Formula & Symmetry & Method & Result \\
\hline
hcp Hf & P6_3/mmc, no. 194 & CHGNet 0.3.0 (machine-learned potential) & conventional cell volume 44.75 Å³; number of atoms in the cell 2 \\
Fe3Ge & Pm-3m & MS2 & conventional cell volume 47.15 Å³; number of formula units Z 1 \\
Y2RhGe3 & Pmm2 & r²SCAN & conventional cell volume (Z = 1) 122.9 Å³ \\
HfTiSe2Te2 & Cm, no. 8 & rVV10 & conventional cell volume 325.7 Å³; number of atoms in the cell 12; volume per atom 27.14 Å³ \\
yttrium copper hafnium nitride (YCuHf2N4) & Cmcm, no. 63 & HSE06 & conventional cell volume (32 atoms) 384.1 Å³ \\
indium aluminum tin nitride (InAlSn3N4) & Pc, no. 7 & r²SCAN+rVV10 & conventional cell volume (36 atoms) 564.1 Å³ \\
CaLa3 intermetallic & Pm-3m, no. 221 & PET-OMAD-S (machine-learned potential) & conventional cell volume (Z = 1) 143.0 Å³ \\
TaRh2 intermetallic & P2_1/m, no. 11 & HSE06 & conventional cell volume (Z = 2) 89.21 Å³; volume per atom 14.87 Å³ \\
Sn2GeSiO8 & Pmmm, no. 47 & rigid-ion Morse (force field) & conventional cell volume (12 atoms) 124.3 Å³ \\
In4P3As & Amm2 & r²SCAN & conventional cell volume (16 atoms) 422.7 Å³ \\
Cs2TiTeO6 & Fm-3m, no. 225 & GGA-PBEsol & conventional cell volume (Z = 4) 536.6 Å³ \\
molybdenum fluoride (MoF4) & I4/mmm, no. 139 & r²SCAN+U+rVV10 & conventional cell volume 250.4 Å³; number of formula units Z 4 \\
Ga4P3N & P-43m, no. 215 & GGA-PBE & conventional cell volume 146.4 Å³; number of formula units Z 1 \\
CaYOs2Si2 & P4mm & GGA-PBE & conventional cell volume (Z = 1) 119.6 Å³ \\
paraelectric RbH2PO4 & I-42d, no. 122 & HSE06+D3 & conventional cell volume (Z = 4) 404.2 Å³ \\
Pt5Au intermetallic & P4/mmm, no. 123 & HSE06 & conventional cell volume (Z = 1) 93.27 Å³ \\